Computed values

According to r2SCAN with HSE06 band edges, a native Zr interstitial (Zr(i)) in Zr2ON2 (P1) (in the growth environment that most promotes this defect) (remark: further charges may be stable) has a defect formation enthalpy with the Fermi energy at midgap of 4.22 eV. At the r2SCAN with HSE06 band edges level, a S vacancy (VS) in AgScS2 (P-3m1) (in the growth environment that most promotes this defect) (remark: further charges may be stable) shows a defect formation enthalpy with the Fermi energy at midgap of 2.47 eV. At the r2SCAN with HSE06 band edges level, a Zn vacancy (VZn) in Zn3BeSe4 (I-42m) (2a (0, 0, 0), allowed μi giving the lowest defect ΔHf) shows a defect formation enthalpy with the Fermi energy at midgap of 0.57 eV. According to r2SCAN+rVV10 with HSE06 band edges, a native Te interstitial (Te(i)) in BiSbTe3 (P2/m) (in the growth environment that most promotes this defect) has a defect formation enthalpy with the Fermi energy at midgap of 1.80 eV. According to r2SCAN+rVV10 with HSE06 band edges, H in an interstitial position (H(i)) in r-BS (R-3m) (in the growth environment that most promotes this defect) has a defect formation enthalpy with the Fermi energy at midgap of 2.93 eV. At the r2SCAN with HSE06 band edges level, a Ho-on-Zn substitution (HoZn) in 15R-ZnS (3a (0, 0, 0.4), allowed μi giving the lowest defect ΔHf) shows a defect formation enthalpy with the Fermi energy at midgap of 1.07 eV. According to r2SCAN with HSE06 band edges, a native Ga interstitial (Ga(i)) in chalcopyrite AgGaSe2 (I-42d) (in the growth environment that most promotes this defect) (remark: further charges may be stable) has a defect formation enthalpy with the Fermi energy at midgap of 2.22 eV. At the r2SCAN with HSE06 band edges level, a vanadium-on-Si substitution in alpha-Si3N4 (6c position, (x, y, z) = (0.08, 0.51, 0), growth chemical potentials minimizing the defect's E_form) shows a defect formation enthalpy with the Fermi energy at midgap of 1.76 eV. At the r2SCAN+rVV10 with HSE06 band edges level, H in an interstitial position (H(i)) in BiSb3Te6 (Cm) (in the growth environment that most promotes this defect) shows a defect formation enthalpy with the Fermi energy at midgap of 1.73 eV. At the r2SCAN with HSE06 band edges level, a S vacancy (VS) in Cd3BeS4 (P-43m) (in the growth environment that most promotes this defect) shows a defect formation enthalpy with the Fermi energy at midgap of 0.73 eV. According to r2SCAN with HSE06 band edges, interstitial Th in Th2O(PO4)2 (Cmce) (in the growth that favours it most) has a defect formation enthalpy with the Fermi energy at midgap of 3.23 eV. At the r2SCAN with HSE06 band edges level, an O vacancy (VO) in Sr3Al3Ge2SbO14 (P321) (2d (1/3, 2/3, z) with z = 0.82, growth limit where the defect's ΔHf is lowest) (remark: further charges may be stable) shows a defect formation enthalpy with the Fermi energy at midgap of 0.87 eV. According to r2SCAN with HSE06 band edges, Li on Mg's site in Mg3WO6 (R-3) (in the growth that favours it most) has a defect formation enthalpy with the Fermi energy at midgap of 0.53 eV. According to r2SCAN with HSE06 band edges, a native Be interstitial (Be(i)) in ZnBe2Se3 (Cc) (in the growth environment that most promotes this defect) (remark: further charges may be stable) has a defect formation enthalpy with the Fermi energy at midgap of 3.01 eV. At the r2SCAN with HSE06 band edges level, a Ga antisite on the Al site (GaAl) in chalcopyrite GaAlN2 (in the growth environment that most promotes this defect) shows a defect formation enthalpy with the Fermi energy at midgap of 0.06 eV. According to r2SCAN with HSE06 band edges, a Ta vacancy (VTa) in AlTaO4 (C2/m) (in the growth environment that most promotes this defect) has a defect formation enthalpy with the Fermi energy at midgap of 6.51 eV. According to r2SCAN+rVV10 with HSE06 band edges, a Hf vacancy (VHf) in HfS2 (P63/mmc) (in the growth environment that most promotes this defect) has a defect formation enthalpy with the Fermi energy at midgap of 3.23 eV. According to r2SCAN+rVV10 with HSE06 band edges, an O vacancy (VO) in C6H5K2NaO7 (P-1) (Wyckoff position 2i (0.41, 0.09, 0.2), chemical potentials set by the decomposition products) (remark: further charges may be stable) has a defect formation enthalpy with the Fermi energy at midgap of -0.04 eV. According to r2SCAN+rVV10 with HSE06 band edges, an As-on-Te substitution (AsTe) in InGeTe3 (R-3) (in the growth environment that most promotes this defect) has a defect formation enthalpy with the Fermi energy at midgap of 0.79 eV. According to r2SCAN with HSE06 band edges, a S vacancy (VS) in Ag2MgSiSe3S (Cm) (in the growth environment that most promotes this defect) has a defect formation enthalpy with the Fermi energy at midgap of 1.59 eV. At the r2SCAN with HSE06 band edges level, a Ca antisite on the K site (CaK) in orthorhombic perovskite KCaF3 (in the growth environment that most promotes this defect) (remark: further charges may be stable) shows a defect formation enthalpy with the Fermi energy at midgap of -2.03 eV. At the r2SCAN with HSE06 band edges level, a Si-on-Ga substitution (SiGa) in GaAl2N3 (Cm) (2a (0, 0, 0), allowed μi giving the lowest defect ΔHf) shows a defect formation enthalpy with the Fermi energy at midgap of -0.38 eV. According to r2SCAN with HSE06 band edges, a Hf vacancy (VHf) in HfO2 (P42/nmc) (in the growth environment that most promotes this defect) has a defect formation enthalpy with the Fermi energy at midgap of 0.11 eV. At the r2SCAN+rVV10 with HSE06 band edges level, an O-on-Se substitution (OSe) in RbAgSe4 (P212121) (4a (0.19, 0.86, 0.1), allowed μi giving the lowest defect ΔHf) (remark: further charges may be stable) shows a defect formation enthalpy with the Fermi energy at midgap of 1.20 eV.